First-principles data

According to DFT (PBEsol), orthorhombic HAlO<sub>2</sub> (Pmn2<sub>1</sub>, orthorhombic) (-1.5% isotropic strain within the (001) plane) has a maximum first-shell Al–neighbour separation r<sub>max</sub> of 1.980 angstrom and a perpendicular strain ε<sub>⊥</sub> along the (001) normal of 0.619 %.